Simulation summary

Calculations on β-ferrous sulfate (calculated at 600 K) with r2SCAN+U yield a phonon frequency below which 50% of the heat is carried for a grain size of 100 nm of 74 1/cm and a phonon frequency below which 90% of the heat is carried for a grain size of 100 nm of 253 1/cm.

With r2SCAN, we obtain for Ca3Ga2Sn2SiO12 (I41/acd) (at 300 K) a phonon frequency below which 50% of the heat is carried for a grain size of 100 nm of 80 1/cm and a phonon frequency below which 90% of the heat is carried for a grain size of 100 nm of 215 1/cm.

Calculations on boron thiophosphate (I222) (calculated at 600 K) with r2SCAN+rVV10 yield a phonon frequency below which 50% of the heat is carried for a grain size of 100 nm of 168 1/cm and a phonon frequency below which 90% of the heat is carried for a grain size of 100 nm of 290 1/cm.

With r2SCAN+rVV10, we obtain for Sr2CaP2 (Cmc2_1) (calculated at 600 K) a phonon frequency below which 50% of the heat is carried for a grain size of 100 nm of 45 1/cm and a phonon frequency below which 90% of the heat is carried for a grain size of 100 nm of 168 1/cm.